Computed values

1. hexagonal AgIn (P-6m2): PET-OMat-S (machine-learned potential) unit-cell volume (Z = 1) 42.93 Å³
2. Sr4Cu2Al3 (C2/m): DFT-LDA cell volume (Z = 2) 464.1 Å³
3. monoclinic Ru2Co2NiSi10 (Cm): MACE-MPA-0 (machine-learned potential) volume of the conventional unit cell 414.0 Å³, number of atoms in the cell 30, volume per atom 13.80 Å³
4. tetragonal LaSbAs (P4/nmm): GGA-PBE volume of the conventional unit cell (6 atoms) 166.2 Å³